{"formula": "Cu2ZnGeSe2S2", "sg": "Pmn2_1", "case": "missing sulfur atom (VS), site 2a at 0 0.34 0.11, in the growth that favours it most", "xc": "r²SCAN with HSE06 band edges", "remark": "further charges may be stable", "formation energy with Fermi level at valence band top (charge 0) [eV]": 1.69}
{"formula": "CdI2-type SnSe2", "case": "selenium antisite on the tin site (SeSn), in the growth that favours it most", "xc": "r²SCAN+rVV10 with HSE06 band edges", "remark": "further charges may be stable", "formation energy with Fermi level at valence band top (charge 0) [eV]": 0.51}
{"formula": "brannerite-type MgV2O6", "case": "missing oxygen atom (Va_O), site 4i at 0.35 0 0.89, in the growth that favours it most", "xc": "r²SCAN with HSE06 band edges", "remark": "further charges may be stable", "formation energy with Fermi level at valence band top (charge +2) [eV]": -3.73, "formation energy with Fermi level at valence band top (charge +1) [eV]": -1.29}
{"formula": "CsLiHgTe2", "sg": "I-4m2", "case": "native tellurium interstitial (Te_i), in the growth that favours it most", "xc": "r²SCAN+rVV10 with HSE06 band edges", "formation energy with Fermi level at valence band top (charge +4) [eV]": 1.95, "formation energy with Fermi level at valence band top (charge +3) [eV]": 1.51, "formation energy with Fermi level at valence band top (charge +2) [eV]": 1.04, "formation energy with Fermi level at valence band top (charge +1) [eV]": 1.18, "formation energy with Fermi level at valence band top (charge 0) [eV]": 1.53, "formation energy with Fermi level at valence band top (charge -1) [eV]": 3.52}
{"formula": "CdZnSe2", "sg": "P-4m2", "case": "N on Se's site, in the growth that favours it most", "xc": "r²SCAN+rVV10 with HSE06 band edges", "remark": "further charges may be stable", "formation energy with Fermi level at valence band top (charge +1) [eV]": 3.78, "formation energy with Fermi level at valence band top (charge 0) [eV]": 3.06, "formation energy with Fermi level at valence band top (charge -1) [eV]": 3.29}
{"formula": "CsTaB2O6", "sg": "Pmn2_1", "case": "cerium at the tantalum position (CeTa), in the growth that favours it most", "xc": "r²SCAN with HSE06 band edges", "formation energy with Fermi level at valence band top (charge +1) [eV]": 1.32, "formation energy with Fermi level at valence band top (charge 0) [eV]": 2.58, "formation energy with Fermi level at valence band top (charge -1) [eV]": 3.88, "formation energy with Fermi level at valence band top (charge -2) [eV]": 8.23}
{"formula": "AlAsO4", "sg": "P3_121", "case": "nitrogen at the oxygen position (NO), site 6c at 0.12 0.71 0.79, in the growth that favours it most", "xc": "r²SCAN with HSE06 band edges", "formation energy with Fermi level at valence band top (charge +1) [eV]": 2.78, "formation energy with Fermi level at valence band top (charge 0) [eV]": 4.24, "formation energy with Fermi level at valence band top (charge -1) [eV]": 7.91}
{"formula": "alpha-AgGaO2", "sg": "R-3m", "case": "interstitial O, in equilibrium with the phases into which the crystal would decompose", "xc": "r²SCAN with HSE06 band edges", "formation energy with Fermi level at valence band top (charge 0) [eV]": 3.16, "formation energy with Fermi level at valence band top (charge -1) [eV]": 5.04, "formation energy with Fermi level at valence band top (charge -2) [eV]": 7.15}
{"formula": "Sc2Se2S", "sg": "C2/m", "case": "promethium at the scandium position (PmSc), site 2d at 0 0.5 0.5, in the growth that favours it most", "xc": "r²SCAN with HSE06 band edges", "formation energy with Fermi level at valence band top (charge 0) [eV]": 0.33}
{"formula": "MgCd7Te8", "sg": "F-43m", "case": "missing magnesium atom (VMg), in the growth that favours it most", "xc": "r²SCAN+rVV10 with HSE06 band edges", "remark": "further charges may be stable", "formation energy with Fermi level at valence band top (charge +1) [eV]": 2.73, "formation energy with Fermi level at valence band top (charge 0) [eV]": 2.07, "formation energy with Fermi level at valence band top (charge -1) [eV]": 2.24, "formation energy with Fermi level at valence band top (charge -2) [eV]": 2.94}
{"formula": "CdSiP2", "sg": "I-42d", "case": "phosphorus antisite on the cadmium site (PCd), in the growth that favours it most", "xc": "r²SCAN with HSE06 band edges", "formation energy with Fermi level at valence band top (charge +3) [eV]": 0.60, "formation energy with Fermi level at valence band top (charge +2) [eV]": 0.70, "formation energy with Fermi level at valence band top (charge +1) [eV]": 1.13, "formation energy with Fermi level at valence band top (charge 0) [eV]": 2.15, "formation energy with Fermi level at valence band top (charge -1) [eV]": 3.56, "formation energy with Fermi level at valence band top (charge -2) [eV]": 5.92}
{"formula": "InGaS3", "sg": "Cmc2_1", "case": "sulfur antisite on the indium site (SIn), in the growth that favours it most", "xc": "r²SCAN+rVV10 with HSE06 band edges", "formation energy with Fermi level at valence band top (charge 0) [eV]": 1.62, "formation energy with Fermi level at valence band top (charge -1) [eV]": 3.00}
{"formula": "InGaAlSb3", "sg": "Imm2", "case": "missing aluminum atom (VAl), in the growth that favours it most", "xc": "r²SCAN+rVV10 with HSE06 band edges", "formation energy with Fermi level at valence band top (charge -1) [eV]": 2.37, "formation energy with Fermi level at valence band top (charge -2) [eV]": 2.68, "formation energy with Fermi level at valence band top (charge -3) [eV]": 3.25}
{"formula": "MgAl2O4", "sg": "Cmcm", "case": "hydrogen in an interstitial position (H_i), in the growth that favours it most", "xc": "r²SCAN with HSE06 band edges", "remark": "further charges may be stable", "formation energy with Fermi level at valence band top (charge +1) [eV]": -1.69, "formation energy with Fermi level at valence band top (charge -1) [eV]": 8.94}
{"formula": "Ba2InGaO5", "sg": "Imma", "case": "In on Ba's site, in the growth that favours it most", "xc": "r²SCAN with HSE06 band edges", "formation energy with Fermi level at valence band top (charge +1) [eV]": -0.46, "formation energy with Fermi level at valence band top (charge -1) [eV]": 3.80}
{"formula": "4H-SiC", "sg": "P63mc", "case": "Cd on C's site, site 2b at 1/3 2/3 0.44, in the growth that favours it most", "xc": "r²SCAN with HSE06 band edges", "remark": "further charges may be stable", "formation energy with Fermi level at valence band top (charge -2) [eV]": 15.45}